formula	symmetry	functional	result
cubic Cl3MnRb	-	r2SCAN+U	unit cell volume 130.4 Å³; number of formula units Z 1
Ru7Al3	C2/m	DFT-PBEsol	unit cell volume 269.0 Å³; number of atoms in the cell 20; volume per atom 13.45 Å³
IrO6SnSr2	P21/c	DFT-r2SCAN	unit cell volume 256.6 Å³; number of atoms in the cell 20; volume per atom 12.83 Å³
Al3CoNi3Pt	P4mm	DFT-r2SCAN	unit-cell volume 94.93 Å³; number of formula units Z 1
AlGeHf3Zr3	R-3	DFT-PBEsol	unit cell volume (hexagonal axes) 955.9 Å³; number of atoms in the cell 48
As4Ga7Sb3	R3m	MACE-MPA-0 (machine-learned potential)	volume of the conventional unit cell (hexagonal axes) 1104 Å³; number of atoms in the cell 42; volume per atom 26.29 Å³
Al3W	I4/mmm	PET-OMAD-S (machine-learned potential)	unit-cell volume 119.1 Å³; number of atoms in the cell 8
rock-salt CaS	-	PET-MAD-S 1.6 (machine-learned potential)	volume of the unit cell 185.8 Å³; number of atoms in the cell 8
O3Sr4	P63/mmc	DFT-r2SCAN	conventional cell volume (14 atoms) 297.2 Å³
NiPd2Ta	P4/mmm	DFT-r2SCAN	volume of the conventional unit cell 57.22 Å³; number of formula units Z 1
PmScSiO5	P21/c	DFT-r2SCAN	volume of the unit cell (Z = 4) 390.4 Å³
At6Cs2Pt	Fm-3m	r2SCAN+rVV10	unit cell volume (36 atoms) 1550 Å³; volume per atom 43.06 Å³